Simulation summary

At the DFT-LDA level, MgSnS2 in P4/mmm (remark: doubtful: it includes the strain energy of another functional's geometry) shows an energy relative to the Pmmm order of 30.11 meV/atom.